Computed values

crystal & space group & theory & wavelength at the reflectance minimum [nm] & dip reflectance [%] \\
\hline
MgNiZn & Imma & r2SCAN & 510 & 48 \\
In3PdCa3Si2 & #189 & r2SCAN & 700 & 50 \\
Ba2InHfO6 & Fm-3m & r2SCAN & 700 & 0.0 \\
Ag2SrGeTe4 & #23 & r2SCAN+rVV10 & 410 & 32 \\
LiThPt2Ga2 & P-3m1 & r2SCAN & 400 & 39 \\
Zn2Co4Fe2C & #139 & r2SCAN & 420 & 44 \\
Al4Ir4Sr3 & #217 & r2SCAN & 400 & 21 \\
Ba2Li4GeSi & #25 & r2SCAN & 630 & 42 \\
V5Mo2Ir & I4/mmm & r2SCAN & 480 & 55 \\
GaPdSc & #194 & r2SCAN & 470 & 42 \\
LaAuAl4Si2 & R-3m & r2SCAN & 420 & 46 \\
Hf6Sn2B & P-62m & r2SCAN & 420 & 37 \\